CdZn2Te3 (P3m1), at 1.5 GPa; r2SCAN+rVV10; atomic volume: 29.3 A^3/atom
Fe₂TiAl (Fm3̄m); r2SCAN meta-GGA; E_form: -0.26 eV/atom
Mg₃ZnO₄ (Cm), Cl(O) defect, crystallographic site 2a located at 0.3, 0, 0.3; HSE06 hybrid DFT (remark: further charges may be stable); (+/0) donor level above the valence band: 4.21 eV; (+/0) donor level below the conduction band: 0.11 eV
Rb4Ce3NpTe8 (R-3m); r2SCAN+rVV10; Ce magnetic moment: 1.05 μB; Np magnetic moment: 3.83 μB
vanadium sesquioxide (P1̄); HSE06 hybrid DFT; size of the largest magnetic moment inside any vanadium atomic sphere: 1.53 μB [expt.: V2O3 (phase not stated): ordered moment = 1.2 μB (for V, antiferromagnetic phase)]
ScCmO₄ (P4/mmm); r2SCAN meta-GGA; imaginary part of the interband dielectric function at 0.5 eV: 13; imaginary part of the interband dielectric function at 0.75 eV: 8.4; imaginary part of the interband dielectric function at 1 eV: 6.2; imaginary part of the interband dielectric function at 1.25 eV: 6.0; imaginary part of the interband dielectric function at 1.5 eV: 5.1; imaginary part of the interband dielectric function at 2 eV: 5.0
zinc rhodium oxide (Fd3̄m); r2SCAN meta-GGA; mean atoms-in-molecules (AIM) basin volume for Zn: 11.3 Å3; mean atoms-in-molecules (AIM) basin volume for Rh: 11.5 Å3; mean atoms-in-molecules (AIM) basin volume for O: 10.7 Å3
Ta₂Mn₃Sn (P6₃/mmc); r2SCAN meta-GGA; minimum Mn–Mn interatomic distance: 2.39 Å; first-neighbor distance r(Mn–Sn): 2.63 Å; first-neighbor distance r(Ta–Mn): 2.98 Å
diamond-cubic germanium, Sb(Ge)-Sb(Ge) pair; HSE06 hybrid DFT; (2+/0) transition level above the valence band: 0.64 eV; (2+/0) transition level below the conduction band: 0.11 eV
La₃Mg₂N₄ (R3̄m); r2SCAN+rVV10, for the best-conducting or the mean polarisation; photon energy for an interband contribution of 1 to the imaginary permittivity (light polarized along the best-conducting direction or polarization-averaged): 0.90 eV; lowest plasmon excitation energy (polarization-averaged or polarized along the best-conducting direction): 1.59 eV
Ti₄InPbN₂ (P6̄m2), (0001) biaxial strain, ε = -3.6%; revTPSS; density of states within about 0.2 eV of the Fermi energy: 0.543 states/eV per atom
MgZn2-type BaMg₂; r2SCAN meta-GGA; root mean square atomic displacement (Ba, ∥ c, 298 K): 0.139 Å; square root of the mean-square displacement (MSD) of Ba along an axis normal to c at 298 K: 0.136 Å; root mean square atomic displacement (Mg, ∥ c, 298 K): 0.130 Å; square root of the mean-square displacement (MSD) of Mg along an axis normal to c at 298 K: 0.145 Å